Calculated properties

When Pb5S2SeTe2 in I4mm, no. 107 ((110) plane strained biaxially by +0.8%) is calculated with r2SCAN, the mean electron effective mass is 1.15 m_e.
When BeZn3S4 in P-43m, no. 215 is calculated with PBEsol, the mean electron effective mass is 0.23 m_e.
When RbLaSeS in R3m is calculated with r²SCAN+rVV10, the mean electron effective mass is 0.67 m_e.
When chalcopyrite-type CuPN2 is calculated with PBEsol, the mean electron effective mass is 0.42 m_e.
We ran r2SCAN on In4GeS4 in Pa-3, no. 205 and found that its mean electron effective mass is 0.18 m_e.
When ZnInGaSe3Te in P1, no. 1 (+2.4% [100] uniaxial strain) is calculated with r2SCAN, the mean electron effective mass is 0.16 m_e.
When C18H14N8 in P-1, no. 2 is calculated with r²SCAN+rVV10, the mean electron effective mass is 4.70 m_e.
We ran HSE06 on alpha-beryllium oxide (-1.2% [1-100] uniaxial strain) and found that its mean electron effective mass is 0.58 m_e.
We ran r2SCAN on Aurivillius-phase strontium bismuth niobate in Cmc2_1, no. 36 and found that its mean electron effective mass is 0.98 m_e.
We ran r2SCAN on MgZn4Se5 in I-4, no. 82 and found that its mean electron effective mass is 0.15 m_e.
When Na3La2PrTe6 in C2/m is calculated with r²SCAN+rVV10, the mean electron effective mass is 0.49 m_e.
When SnNbF6 in C2/m is calculated with r2SCAN, the mean electron effective mass is 6.80 m_e.
When C8H16HgN6S2 in C2/c, no. 15 is calculated with r²SCAN+rVV10, the mean electron effective mass is 1.90 m_e.
We ran r²SCAN+rVV10 on Sr2ScSbO6 in I4/m, no. 87 and found that its mean electron effective mass is 0.60 m_e.
When TlNpCl6 in P-31c, no. 163 is calculated with r²SCAN+rVV10, the mean electron effective mass is 6.70 m_e.
We ran r2SCAN on Cd2BeO3 in Cmc2_1, no. 36 and found that its mean electron effective mass is 0.27 m_e.
We ran mTASK on CdHg2Zn2Se5 in R3m, no. 160 and found that its mean electron effective mass is 0.10 m_e.
We ran r²SCAN+rVV10 on K4NpPu3S8 in R-3m, no. 166 and found that its mean electron effective mass is 12.00 m_e.
When SnB5O7F3 in Cmc2_1, no. 36 is calculated with r2SCAN, the mean electron effective mass is 3.40 m_e.
We ran r2SCAN on CuScSnSeS2 in Cmcm, no. 63 and found that its mean electron effective mass is 0.56 m_e.
When RbLiSiF6 in P312, no. 149 is calculated with r2SCAN, the mean electron effective mass is 0.66 m_e.
When Rb2CsNbO4 in I-42m, no. 121 is calculated with PBEsol, the mean electron effective mass is 0.52 m_e.
We ran TASK on Mg2CdZnS4 in P3m1, no. 156 (+2.4% equibiaxial strain in (0001), other strain components zero) and found that its mean electron effective mass is 0.33 m_e.
When SnSiSe4 in P-42c is calculated with r²SCAN+rVV10, the mean electron effective mass is 0.20 m_e.